First-principles data

When CsF<sub>6</sub>InTl<sub>2</sub> [No. 166] is calculated with r2SCAN, the Cs-site V<sub>zz</sub> is -16.1 ×10²¹ V/m², the EFG asymmetry parameter η at the Cs site is 0.00, the magnitude of C<sub>Q</sub>(Cs) is 1.34 MHz, the highest pure quadrupole resonance frequency of cesium is 0.286 MHz, the Tl-site V<sub>zz</sub> is -6.48 ×10²¹ V/m² and the EFG asymmetry parameter η at the Tl site is 0.00.
We ran r2SCAN on CoPd<sub>2</sub>PtSe<sub>6</sub> [No. 148] and found that its enthalpy of formation is -0.26 eV per atom.
When BaC<sub>8</sub>N<sub>8</sub>Pt<sub>2</sub>Rb<sub>2</sub> [No. 123] is calculated with r2SCAN, the phonon contribution to the Helmholtz free energy (T = 50 K) is 91 meV atom⁻¹, the phonon contribution to the Helmholtz free energy (T = 100 K) is 87 meV atom⁻¹, the phonon contribution to the Helmholtz free energy (T = 200 K) is 70 meV atom⁻¹, the phonon contribution to the Helmholtz free energy (T = 298 K) is 46 meV atom⁻¹, the phonon contribution to the Helmholtz free energy (T = 600 K) is -64 meV atom⁻¹ and the phonon contribution to the Helmholtz free energy (T = 1000 K) is -261 meV atom⁻¹.
When spinel CdO<sub>4</sub>Rh<sub>2</sub> is calculated with r2SCAN, the Cd-site V<sub>zz</sub> is 0.00 ×10²¹ V/m², the Rh-site V<sub>zz</sub> is -1.57 ×10²¹ V/m², the EFG asymmetry parameter η at the Rh site is 0.00, the O-site V<sub>zz</sub> is -1.08 ×10²¹ V/m², the EFG asymmetry parameter η at the O site is 0.00 and the magnitude of C<sub>Q</sub>(O) is 0.670 MHz.
We ran r2SCAN on SbSnTa [No. 70] and found that its nearest-neighbour Ta–Ta distance is 2.83 Å, its shortest Ta–Sn bond length is 2.88 Å and its nearest-neighbour Sb–Sb distance is 2.90 Å.
We ran r²SCAN with HSE06 band edges on the point defect K<sub>Cs</sub> in β-Cs<sub>2</sub>O<sub>4</sub>S (4c site (0.01, 0.25, 0.2), most favorable growth conditions for this defect) and found that its defect formation energy at mid-gap is 0.21 eV.
We ran r2SCAN on the neutral point defect V<sub>O</sub> in MnO<sub>20</sub>Ru<sub>4</sub>Sr<sub>10</sub> [No. 87] (O-rich) and found that its E<sub>form</sub> is 3.58 eV.
We ran r²SCAN+rVV10+SOC on Se<sub>2</sub>Te<sub>2</sub>VW [No. 187] and found that its DOS within ~0.2 eV of E<sub>F</sub> is 0.071 states/eV per atom, its maximum spin magnetic moment on a single atom is 1.104 Bohr magnetons and its maximum on-site orbital magnetic moment (absolute value) is 0.001 Bohr magnetons.
We ran r2SCAN on Mo3MnGa2C2 [P3m1] and found that its magnetic moment is 0.28 μB per atom.
We ran r²SCAN+rVV10 on InSiTe [No. 166] and found that its dE_g/dP is 21.1 meV/GPa, its calculated derivative of the band gap with respect to ln V is -0.61 eV, its calculated hydrostatic deformation potential of the lowest direct gap (dE/d ln V) is -0.61 eV and its incompressibility K is 29.0 GPa.
We ran r2SCAN on HfRuIrGa [F-43m] and found that its D(E<sub>F</sub>) with spin-orbit interaction is 0.05 per eV per atom.
When As<sub>2</sub>CaIn<sub>2</sub> [No. 194] is calculated with HSE06, the calculated E<sub>gap</sub> is 0.47 eV.
We ran r2SCAN on ILaNa<sub>2</sub>O<sub>6</sub> [No. 148] (biaxially strained by -1% in the (11-20) plane) and found that its calculated E<sub>gap</sub> is 3.46 eV.
When Al<sub>2</sub>Ba<sub>2</sub>CaO<sub>6</sub> [No. 166] is calculated with HSE06, the calculated E<sub>gap</sub> is 5.48 eV.
We ran HSEsol on AlAs<sub>3</sub>Bi<sub>3</sub>In<sub>5</sub> [No. 156] and found that its calculated E<sub>gap</sub> is 0.00 eV.
We ran r2SCAN on Ag<sub>3</sub>F<sub>6</sub>Na [No. 38] and found that its m<sub>e</sub>* is 7.40 m_0.